When Tl2LaBr5 (Pnma) is calculated with HSE, the theoretical band gap is 3.86 eV.
When tetragonal BaNi$_2$As$_2$ (I4/mmm) is calculated with r²SCAN, the volume is 20.1 Å³/atom.